{"formula": "SnIn5Mg4", "sg": "P4/mmm, tetragonal", "xc": "r²SCAN", "orbital-resolved DOS at EF for In 5s (eV⁻¹ per In atom)": 0.12, "orbital-resolved DOS at EF for In 5p (eV⁻¹ per In atom)": 0.42, "orbital-resolved DOS at EF for Sn 5s (eV⁻¹ per Sn atom)": 0.16, "orbital-resolved DOS at EF for Sn 5p (eV⁻¹ per Sn atom)": 0.43}
{"formula": "InCr2Se4", "sg": "Fd-3m", "xc": "r²SCAN", "shear modulus G [GPa]": 20.4, "Young's modulus [GPa]": 55.6, "Poisson ratio (ν)": 0.36, "mass per unit volume [g cm⁻³]": 5.45, "inverse volume compressibility [GPa]": 68.2, "universal anisotropy": 1.9}
{"formula": "tricalcium tungstate", "sg": "R-3, rhombohedral", "case": "H in an interstitial position (H_i)", "xc": "r2SCAN with HSE06 band edges", "number of singly occupied orbitals in the +1 charge state": 0.00, "number of singly occupied orbitals in the 0 charge state": 1, "number of singly occupied orbitals in the -1 charge state": 0.00}
{"formula": "Co3Fe5", "sg": "P4/mmm, tetragonal", "xc": "GGA-PBEsol", "ρa(300 K) [μΩ·cm]": 2.6, "c-axis resistivity at 300 K [μΩ·cm]": 2.5}
{"formula": "thallium triiodide", "sg": "Pnma, orthorhombic", "xc": "r2SCAN and r2SCAN+rVV10", "static dielectric constant": 21}
{"formula": "ZnCuSc", "sg": "Amm2, orthorhombic", "xc": "r²SCAN", "elastic tensor component C44 [GPa]": 52.5, "elastic tensor component C55 [GPa]": 48.9, "elastic tensor component C66 [GPa]": 53.0}
{"formula": "Al2CaSe2S2(011) surface", "sg": "Cccm, orthorhombic", "xc": "r²SCAN", "surface ionization potential [eV]": 6.8}
{"formula": "magnesium indium selenide", "sg": "R-3m, rhombohedral", "case": "p-type carriers", "xc": "r2SCAN+SOC", "remark": "The undoped crystal's own electrons and holes change the coefficient by 10 μV/K or more up to 10¹⁹ per cm³ at 900 K, and the second set's often at heavier doping and lower temperature too. Those values, of which some even have their sign reversed, hang on the gap, and on giving electrons and holes the same relaxation time. r2SCAN usually makes a gap too narrow. HSE06 gives these bands a gap of 1.17 eV", "Seebeck coefficient S at T = 900 K and doping concentration 1e+18 cm⁻³ [μV K⁻¹]": -96, "Seebeck coefficient S at T = 900 K and doping concentration 1e+19 cm⁻³ [μV K⁻¹]": 519, "Seebeck coefficient S at T = 900 K and doping concentration 1e+20 cm⁻³ [μV K⁻¹]": 356, "Seebeck coefficient S at T = 900 K and doping concentration 1e+21 cm⁻³ [μV K⁻¹]": 182}
{"formula": "CsSbP2O8", "sg": "P-3, trigonal", "case": "Cs monovacancy (VCs)", "xc": "r2SCAN with HSE06 band edges", "remark": "further charges may be stable", "E_ZPL (electron capture, initial charge 0) [eV]": 3.47, "Franck-Condon shift dFC for capture of an electron by a center of charge 0 [eV]": 1.34, "average phonon energy for electron capture in charge state 0 [meV]": 97, "Huang–Rhys factor S (lower bound, electron capture, q = 0)": 13.9, "classical energy barrier to non-radiative electron capture by the defect in charge state 0 [eV]": 0.84, "free-to-bound emission peak (radiative electron capture, initial q = 0) [eV]": 2.13}
{"formula": "TiCu3", "sg": "Pmmn", "case": "(010) surface, ending in 2 Cu over TiCu", "xc": "r²SCAN", "vacuum work function [eV]": 4.7}
{"formula": "LaNiBN", "sg": "P4/nmm", "xc": "r²SCAN", "CIELAB lightness L*": 66, "redness (a*)": -1, "CIELAB yellow-blue coordinate b*": -4, "chroma in the CIE L*a*b* colour space": 4}
{"formula": "Ca3Ni4Ga7", "sg": "C2/m", "xc": "r²SCAN", "orbital-resolved DOS at EF for Ca 3d (eV⁻¹ per Ca atom)": 0.29, "orbital-resolved DOS at EF for Ni 3d (eV⁻¹ per Ni atom)": 0.50, "orbital-resolved DOS at EF for Ga 4s (eV⁻¹ per Ga atom)": 0.039, "orbital-resolved DOS at EF for Ga 4p (eV⁻¹ per Ga atom)": 0.35}
{"formula": "FeRh4Ir4", "sg": "I4/mmm", "xc": "r²SCAN", "ħω_p (intraband, unscreened) [eV]": 5.16, "lowest bare plasma energy over all polarisations [eV]": 4.81, "Q_LSP (−ε′/ε″) at 633 nm": 0.77, "αs (opaque sample) [%]": 21, "luminous transmittance T_lum for a 10 nm thin film [%]": 9, "spectral width of the hyperbolic regime [eV]": 0.00}
{"formula": "Ta5Al3", "sg": "C2/m", "xc": "r²SCAN", "real part ε1 of the complex permittivity for 633 nm light": 4.8, "Im(ε) at 633 nm": 23}
{"formula": "zircon-type GdVO4(110)/monoclinic Ba3P14(010)", "xc": "r2SCAN+rVV10", "work per unit area to separate the interface into two free surfaces [J/m^2]": 0.62, "closest atomic contact across the interface [Å]": 2.56, "dipole potential step across the interface [eV]": -0.55}
{"formula": "Au6SrGe2", "sg": "C2/m, monoclinic", "xc": "r²SCAN", "zz component of the Sr electric-field-gradient tensor in its principal axis system [×10²¹ V/m²]": -2.38, "EFG asymmetry parameter η at the Sr site": 0.53, "unsigned quadrupole coupling constant (QCC) of Sr [MHz]": 17.6, "highest nuclear quadrupole resonance frequency of strontium [MHz]": 2.86, "zz component of the Ge electric-field-gradient tensor in its principal axis system [×10²¹ V/m²]": -4.50, "EFG asymmetry parameter η at the Ge site": 0.76}